DFT results

At the r²SCAN level, Y2ScAl2 (P4/mbm) shows a magnetic moment of 0.00 μ_B/atom. At the r2SCAN+U level, CaCrSi2O6 (Pbca) shows a magnetic moment of 0.00 μ_B/atom. According to r²SCAN, CaAuGa (Pnma) has a magnetic moment of 0.00 μ_B/atom. At the r²SCAN level, TaCr3Ga2C2 (P3m1) shows a magnetic moment of 0.18 μ_B/atom. According to r2SCAN-L, NiRhF6 (P312) has a magnetic moment of 0.37 μ_B/atom. At the r²SCAN level, MoMn3Pd12 (P4/mmm) (at 1.5 GPa) shows a magnetic moment of 0.91 μ_B/atom. At the r²SCAN level, BaCr6S8 (R-3) shows a magnetic moment of 0.00 μ_B/atom. According to r²SCAN, Fe3PtNi4 (C2/m) (-1.5% biaxial strain in the (010) plane) has a magnetic moment of 1.49 μ_B/atom. According to r²SCAN, Al4Ru2CoCu (Amm2) (on the lattice of Ti4Ru2CoCu) has a magnetic moment of 0.06 μ_B/atom. According to r2SCAN+rVV10, Ag2TaNbO6 (R3) has a magnetic moment of 0.00 μ_B/atom. According to r²SCAN, Cu12Sb4S13 (I-43m) has a magnetic moment of 0.07 μ_B/atom. At the r²SCAN level, Ni2PtIn (I-4m2) shows a magnetic moment of 0.25 μ_B/atom. At the MGGAC level, MoInO4 (Cmmm) shows a magnetic moment of 0.17 μ_B/atom. According to r²SCAN, ZrTi2 (P6/mmm) has a magnetic moment of 0.00 μ_B/atom. At the HSEsol level, cubic CaZrF6 (Fm-3m) shows a magnetic moment of 0.00 μ_B/atom. At the r2SCAN+U level, ZnVO3 (Pnma) shows a magnetic moment of 0.00 μ_B/atom. At the r2SCANh level, strontium indate (SrIn2O4) (P6_3) shows a magnetic moment of 0.00 μ_B/atom. At the PBEsol level, Sc2CrPt9 (P4/mmm) shows a magnetic moment of 0.18 μ_B/atom. At the r2SCAN+rVV10 level, tantalum ditelluride (TaTe2) (R3m) shows a magnetic moment of 0.00 μ_B/atom. According to r²SCAN, TaFe (R-3m) has a magnetic moment of 0.00 μ_B/atom. According to r²SCAN, Fe2NiCuN (P4/mmm) has a magnetic moment of 1.17 μ_B/atom. According to r2SCAN+rVV10, Tl2SrUS4 (P2/m) has a magnetic moment of 0.00 μ_B/atom. According to r2SCAN+U, Ra2CoB6O12 (R-3) has a magnetic moment of 0.14 μ_B/atom. At the r²SCAN level, LiBiCu2O4 (P4/nmm) shows a magnetic moment of 0.00 μ_B/atom. According to r²SCAN, yttrium zirconate (Y2Zr2O7) (Ama2) has a magnetic moment of 0.00 μ_B/atom. According to HSE06, SrTi(AsO4)2 (C2/m) has a magnetic moment of 0.00 μ_B/atom. At the r2SCAN+rVV10 level, MgZn3TeS3 (Cm) shows a magnetic moment of 0.00 μ_B/atom. At the HSE06 level, Zr3V3SiAs2 (P-62m) shows a magnetic moment of 0.55 μ_B/atom. At the r2SCAN+rVV10 level, AgSO4·H2O (P-1) shows a magnetic moment of 0.00 μ_B/atom. At the PBEsol level, Hf2Zr2CrN5 (Immm) (spins ferromagnetic) shows a magnetic moment of 0.25 μ_B/atom. At the r2SCAN+U+rVV10 level, Co(HSeO3)2·2H2O (P21/c) shows a magnetic moment of 0.18 μ_B/atom. According to r²SCAN, Ti2Se5 (P21/m) has a magnetic moment of 0.00 μ_B/atom.